DFT results

## GeSi₃O₈ (Immm)
PET-OMat-S+D3(BJ) (machine-learned potential) results
unit cell volume: 199.5 Å³
number of atoms in the cell: 24

## In4Sn2Bi5 (C2/m)
r²SCAN+rVV10 results
unit cell volume (Z = 2): 681.6 Å³